According to r2SCAN meta-GGA, LaNi₅In [No. 194] has a states at the Fermi level per eV per atom of its element (La 5d) of 0.37, a states at the Fermi level per eV per atom of its element (La 4f) of 0.070, a states at the Fermi level per eV per atom of its element (Ni 3d) of 0.84, a states at the Fermi level per eV per atom of its element (In 5s) of 0.078 and a states at the Fermi level per eV per atom of its element (In 5p) of 0.32. According to r2SCAN meta-GGA, ScMn₂Al₄ [No. 139] has a states at the Fermi level per eV per atom of its element (Sc 3d) of 0.94, a states at the Fermi level per eV per atom of its element (Mn 3d) of 0.74 and a states at the Fermi level per eV per atom of its element (Al 3p) of 0.22. At the r2SCAN meta-GGA level, Ti5MoPd4 [P4/mmm] shows a states at the Fermi level per eV per atom of its element (Ti 3d) of 1.22, a states at the Fermi level per eV per atom of its element (Mo 4d) of 0.63 and a states at the Fermi level per eV per atom of its element (Pd 4d) of 0.29. According to r2SCAN meta-GGA, TiNi2P2 [P-3m1] has a states at the Fermi level per eV per atom of its element (Ti 3d) of 0.82, a states at the Fermi level per eV per atom of its element (Ni 3d) of 0.58 and a states at the Fermi level per eV per atom of its element (P 3p) of 0.29. At the r2SCAN meta-GGA level, CaLaAu [P-62m] shows a states at the Fermi level per eV per atom of its element (Ca 3d) of 0.59, a states at the Fermi level per eV per atom of its element (La 5d) of 1.52, a states at the Fermi level per eV per atom of its element (La 4f) of 0.12 and a states at the Fermi level per eV per atom of its element (Au 5d) of 0.077. According to r2SCAN meta-GGA, LaNiPdSn2 [P4/nmm] has a states at the Fermi level per eV per atom of its element (La 5d) of 0.77, a states at the Fermi level per eV per atom of its element (La 4f) of 0.092, a states at the Fermi level per eV per atom of its element (Ni 3d) of 0.50, a states at the Fermi level per eV per atom of its element (Pd 4d) of 0.31, a states at the Fermi level per eV per atom of its element (Sn 5s) of 0.045 and a states at the Fermi level per eV per atom of its element (Sn 5p) of 0.42. At the r2SCAN meta-GGA level, Y₂NiPd₃Al₄ [No. 115] shows a states at the Fermi level per eV per atom of its element (Y 4d) of 1.03, a states at the Fermi level per eV per atom of its element (Ni 3d) of 0.75, a states at the Fermi level per eV per atom of its element (Pd 4d) of 0.25 and a states at the Fermi level per eV per atom of its element (Al 3p) of 0.60. According to r2SCAN meta-GGA, Hf₃Fe₂Zn₃ [No. 189] has a states at the Fermi level per eV per atom of its element (Hf 5d) of 0.68, a states at the Fermi level per eV per atom of its element (Fe 3d) of 0.62 and a states at the Fermi level per eV per atom of its element (Zn 3d) of 0.010. According to r2SCAN meta-GGA, TiCuP [No. 62] has a states at the Fermi level per eV per atom of its element (Ti 3d) of 0.51, a states at the Fermi level per eV per atom of its element (Cu 3d) of 0.050 and a states at the Fermi level per eV per atom of its element (P 3p) of 0.058. According to r2SCAN meta-GGA, TaNb₄W₃ [No. 53] has a states at the Fermi level per eV per atom of its element (Ta 5d) of 0.80, a states at the Fermi level per eV per atom of its element (Nb 4d) of 0.87 and a states at the Fermi level per eV per atom of its element (W 5d) of 0.65. According to r2SCAN meta-GGA, Sr2CaAu [Cmcm] has a states at the Fermi level per eV per atom of its element (Sr 4d) of 1.07, a states at the Fermi level per eV per atom of its element (Ca 3d) of 0.58 and a states at the Fermi level per eV per atom of its element (Au 5d) of 0.041. At the r2SCAN meta-GGA level, YMgSi2 [Pnma] shows a states at the Fermi level per eV per atom of its element (Y 4d) of 0.38 and a states at the Fermi level per eV per atom of its element (Si 3p) of 0.19. According to r2SCAN meta-GGA, YbNiAl [No. 189] has a states at the Fermi level per eV per atom of its element (Yb 5d) of 0.58, a states at the Fermi level per eV per atom of its element (Yb 4f) of 1.32, a states at the Fermi level per eV per atom of its element (Ni 3d) of 0.58 and a states at the Fermi level per eV per atom of its element (Al 3p) of 0.63. At the r2SCAN meta-GGA level, Sr₃Ag₂Sn₂ [No. 57] shows a states at the Fermi level per eV per atom of its element (Sr 4d) of 0.049, a states at the Fermi level per eV per atom of its element (Ag 4d) of 0.006, a states at the Fermi level per eV per atom of its element (Sn 5s) of 0.002 and a states at the Fermi level per eV per atom of its element (Sn 5p) of 0.047. At the r2SCAN meta-GGA level, Hf₄AlGe₇ [No. 119] shows a states at the Fermi level per eV per atom of its element (Hf 5d) of 0.33, a states at the Fermi level per eV per atom of its element (Al 3p) of 0.099, a states at the Fermi level per eV per atom of its element (Ge 4s) of 0.016 and a states at the Fermi level per eV per atom of its element (Ge 4p) of 0.11. At the r2SCAN meta-GGA level, Ba3ScHf2O9 [P-3m1] shows a states at the Fermi level per eV per atom of its element (Ba 5d) of 0.033, a states at the Fermi level per eV per atom of its element (Sc 3d) of 0.011, a states at the Fermi level per eV per atom of its element (Hf 5d) of 0.009 and a states at the Fermi level per eV per atom of its element (O 2p) of 0.60.